compound  space group  functional  result
HgZnS2  R3m  MACE-MPA-0+D3(BJ) (machine-learned potential)  unit-cell volume (hexagonal axes) 271.4 Å³; number of atoms in the cell 12
Ga2O3  R3m, rhombohedral  PBEsol  unit-cell volume (hexagonal axes, 15 atoms) 154.2 Å³